{"formula": "CrTeSe", "sg": "P21/m, #11", "xc": "r2SCAN+rVV10", "volume dependence of the magnetic moment, ∂ln m/∂ln V": 0.42, "K [GPa]": 38.7}
{"formula": "Sr2Ca3As3", "sg": "P63/mcm, #193", "xc": "r2SCAN+rVV10", "volume dependence of the magnetic moment, ∂ln m/∂ln V": -0.25, "K [GPa]": 37.0}
{"formula": "TmFe2B2", "sg": "I4/mmm, #139", "xc": "DFT-r2SCAN", "remark": "4f moments left out", "volume dependence of the magnetic moment, ∂ln m/∂ln V": 0.79, "K [GPa]": 185}
{"formula": "Mn5GaSe8", "sg": "F-43m, #216", "xc": "DFT-r2SCAN", "volume dependence of the magnetic moment, ∂ln m/∂ln V": 0.42, "K [GPa]": 63.9}
{"formula": "CrPt12Cu3", "sg": "P4/mmm, #123", "xc": "DFT-r2SCAN", "volume dependence of the magnetic moment, ∂ln m/∂ln V": 0.89, "K [GPa]": 243}
{"formula": "Ca2Mn2C2N", "sg": "C2/m, #12", "xc": "DFT-r2SCAN", "volume dependence of the magnetic moment, ∂ln m/∂ln V": 1.20, "K [GPa]": 108}
{"formula": "CuCr2Te4", "sg": "Fd-3m", "xc": "r2SCAN+rVV10", "volume dependence of the magnetic moment, ∂ln m/∂ln V": 0.63, "K [GPa]": 65.2}
{"formula": "Y2CoGe2", "sg": "C2/m, #12", "xc": "DFT-r2SCAN", "volume dependence of the magnetic moment, ∂ln m/∂ln V": 1.78, "K [GPa]": 92.0}
{"formula": "MnFe5Al6", "sg": "Cmmm, #65", "xc": "DFT-r2SCAN", "volume dependence of the magnetic moment, ∂ln m/∂ln V": 0.89, "K [GPa]": 133}
{"formula": "Sc3Hf3MnTe2", "sg": "P-62m, #189", "xc": "DFT-r2SCAN", "volume dependence of the magnetic moment, ∂ln m/∂ln V": 1.86, "K [GPa]": 73.3}
{"formula": "Ti5Nb2Pt", "sg": "I4/mmm, #139", "xc": "DFT-r2SCAN", "volume dependence of the magnetic moment, ∂ln m/∂ln V": 3.69}
{"formula": "CeAuAl3", "sg": "I4mm, #107", "xc": "DFT-r2SCAN", "volume dependence of the magnetic moment, ∂ln m/∂ln V": 0.58, "K [GPa]": 90.4}
{"formula": "C9H13EuN4O9", "sg": "P-1, #2", "xc": "r2SCAN+rVV10", "volume dependence of the magnetic moment, ∂ln m/∂ln V": 0.17, "K [GPa]": 29.3}